Calculated properties

At the r²SCAN+rVV10 level, BaPtGe$_{2}$ (space group No. 166) shows a volume of the unit cell (hexagonal axes) of 280.7 Å³, a number of formula units Z of 3 and a volume per atom of 23.39 Å³.
According to SCAN, B33 HfPt (space group No. 63) has a cell volume (Z = 4) of 145.4 Å³ and a volume per atom of 18.17 Å³.
According to DFT-r2SCAN, Pb$_{4}$TiGe$_{3}$O$_{12}$ (space group No. 166) has a unit cell volume (hexagonal axes, 60 atoms) of 692.4 Å³.
According to DFT (LDA), C4H4S2 (space group P21) has a unit cell volume of 243.0 Å³ and a number of formula units Z of 2.
At the DFT-r2SCAN level, Mg$_{3}$Hf$_{3}$Cu$_{3}$Zn$_{2}$In (space group No. 44) shows a volume of the conventional unit cell of 409.7 Å³, a number of atoms in the cell of 24 and a volume per atom of 17.07 Å³.
At the r²SCAN+D4 level, AlTeI7 (space group Pc) shows a volume of the unit cell (18 atoms) of 837.2 Å³.
At the DFT-PBEsol level, PbTi2SnS6 (space group P4/mmm) shows a conventional cell volume of 206.6 Å³ and a number of formula units Z of 1.
According to r²SCAN+rVV10, Ba$_{2}$CeNpS$_{6}$ (space group No. 14) has a cell volume V of 559.2 Å³, a number of atoms in the cell of 20 and a volume per atom of 27.96 Å³.
According to DFT-r2SCAN, Ag2HgSiS3Te (space group Cm) has a cell volume (Z = 2) of 388.5 Å³.
According to DFT-PBEsol, InTe (space group Fm-3m) has a volume of the unit cell of 233.4 Å³ and a number of formula units Z of 4.
According to r²SCAN+rVV10, PdGa$_{2}$I$_{8}$ (space group No. 12) has a volume of the conventional unit cell of 857.3 Å³, a number of formula units Z of 2 and a volume per atom of 38.97 Å³.
At the PET-OMAD-S (machine-learned potential) level, Si$_{4}$Ge$_{3}$C (space group No. 215) shows a volume of the unit cell (8 atoms) of 143.2 Å³.